## Pm-3m PbTiO3(100) on Fm-3m NaCl(100), fit 2
r2SCAN+rVV10 results
ideal work of separation: 0.379 J/m2
shortest interfacial contact distance: 2.52 Å

## YPb2 in P6/mmm
r2SCAN results
net magnetic moment μ: 0.0 μB/atom

## Sc2(CN2)3 in R-3c, (10-11) surface, outermost layer CN2, subsurface N, from the bulk band edges
HSE06 results
surface electron affinity (EA): 3.2 eV

## Ti4AgZn5 in P4/mmm
r2SCAN results
net magnetic moment μ: 0.0 μB/atom

## CsTh2(PO4)3 in C2/c
r2SCAN results
cell volume per atom: 14 A^3/atom

## Ru2ZrIn in P4/mmm
r2SCAN results
ruthenium 4d density of states at the Fermi energy per eV per ruthenium atom: 0.65
zirconium 4d density of states at the Fermi energy per eV per zirconium atom: 0.45
indium 5s density of states at the Fermi energy per eV per indium atom: 0.013
indium 5p density of states at the Fermi energy per eV per indium atom: 0.20

## Y4CSeS2 in P2/m
r2SCAN results
formation energy from the elements: -1.8 eV per atom

## FeC4O4·2H2O in R-3
r2SCAN+U+rVV10 results
μ0M: 0.085 T

## Ba3Lu4O9 in R3
r2SCAN results
elastic tensor component C11: 213 GPa
elastic tensor component C12: 90.9 GPa
elastic tensor component C13: 60.0 GPa
elastic tensor component C33: 233 GPa
elastic tensor component C44: 44.4 GPa
elastic tensor component C14: -2.8 GPa

## U3Ga5 in Cmmm
r2SCAN results
N(E) within ~0.4 eV of EF: 1.423 states/eV per atom
polycrystalline shear modulus in the Voigt-Reuss-Hill approximation: 53.81 GPa
polycrystalline Young's modulus (Hill): 140.8 GPa
Poisson's ratio (Voigt–Reuss–Hill average): 0.308

## Ca2NiIr3As4 in P-4m2
r2SCAN results
formation energy from the elements: -0.6 eV per atom

## K2H2AlOF5 in Cmcm, Al-site Co, 1 in 4
SCAN+rVV10 results
net magnetic moment of the simulation cell (spin only): 3.999 μ_B
maximum atom-resolved spin moment: 3.243 μ_B

## Rh4Pt5, slab cut parallel to the (110) plane, about 12 Å thick ({100} on the underlying cubic axes)
LDA results
calculated Eg: 0.0 eV

## Ca2MgZn3 in P63/mmc
r2SCAN results
calcium 3d density of states at the Fermi energy per eV per calcium atom: 0.65
zinc 3d density of states at the Fermi energy per eV per zinc atom: 0.006

## BaNi2F8 in C2
r2SCAN+U results
Curie point: 42 K
mean-field ordering temperature: 69 K
Curie-Weiss temperature θCW: 69 K
width of the magnon spectrum: 59 meV
spin-wave stiffness coefficient: 61 meV Å²
micromagnetic exchange constant: 0.32 pJ/m

## Ta4Rh5 in I4/mmm
r2SCAN results
volume-normalised absorption cross-section of a small spherical particle in water over 400–700 nm: 7.5 μm²/μm³
volume-normalised absorption cross-section of a small spherical particle in water over 700–1350 nm: 3.6 μm²/μm³

## LiMgVF6 in P42nm
r2SCAN+U results
NV (300 K): 1.1e+21 cm⁻³
VB1–VB2 splitting in the spin channel of the VBM: 0.00 eV

## Ca2Pt2Au in C2/c
r2SCAN results
K0: 85 GPa

## SrZnOSe in P63mc
r2SCAN results
shear modulus of elasticity: 30.8 GPa
tensile modulus: 79.4 GPa
Poisson's ratio (μ): 0.29
theoretical density: 4.98 g/cm3
bulk modulus: 61.6 GPa
AU: 0.06

## lisiguangite (BiCuPtS3)
r2SCAN shifted to the HSE06 gap results
calculated optical absorption onset relative to Eg: 0.14 eV
direct absorption edge (α = 10 μm⁻¹): 1.64 eV
α at 589 nm (direct transitions only): 36 per μm
ideal solar cell efficiency for a 0.5 μm thick absorber with direct absorption only: 29.0 %

## kesterite Cu2ZnSnS4
r2SCAN+rVV10 results
unit-cell edge length a: 5.391 Å
unit-cell edge length c: 10.778 Å
experiment: a = 5.434, c = 10.838 Å (single crystal, off-stoichiometric, Cu/(Zn+Sn)=0.99, Zn/Sn=0.90)

## B2 AuMg in Pm-3m, +0.75% biaxial strain in the (001) plane
WC results
lowest ω_opt(Γ) (< 0 if imaginary): 212.6 cm⁻¹

## ordered HgS0.5Te0.5 in I-42d
Stillinger-Weber (force field) results
cell volume per atom: 29 A^3/atom

## Hf3Cu4Ge2 in P-62m
r2SCAN results
unscreened plasma energy ħω_pl: 2.4 eV
root-mean-square Fermi velocity: 0.31 ×10⁶ m/s
DOS at EF summed over both spin channels: 0.37 per eV per atom
electron–phonon coupling constant λ: 0.34
electron–phonon transport coupling constant λtr: 0.37
phonon energy ħω where cumulative λtr(ω) reaches λtr/2: 15 meV